Computed values

According to PBEsol, Co₄Ni₄Pt (No. 139) (+2.4% uniaxial strain parallel to [100]) has a density of states within about 0.2 eV of the Fermi level of 0.981 states/eV per atom, a spin polarisation near the Fermi level of -61.62 %, a largest spin moment on one atom of 1.689 μB, an energy relative to the unstrained cell of 5.410 meV/atom and a uniaxial stress, positive in tension of 6.348 GPa.

At the r2SCAN+SOC level, the (100) surface of TaNb8 (I4/mmm) (9.8 Å film) shows a density of states within about 0.2 eV of the Fermi level of 0.848 states/eV per atom.

At the BLYP level, SrRh4P3 (P4/mmm) shows a density of states within about 0.2 eV of the Fermi level of 0.408 states/eV per atom.

At the LDA level, F₆FeNb (No. 225) (ε_biax = -1% in the (001) plane) shows a density of states within about 0.2 eV of the Fermi level of 0.524 states/eV per atom, a spin polarisation near the Fermi level of -99.99 %, a largest spin moment on one atom of 3.524 μB, an energy relative to the unstrained cell of 2.467 meV/atom and a mean in-plane stress, positive in tension of -2.739 GPa.